First-principles data

[r2SCAN] potassium palladium fluoride (K6PdF12) (R-3): saturation magnetisation μ_0M_s = 0.065 T, degree of spin polarisation at the Fermi energy = -100 %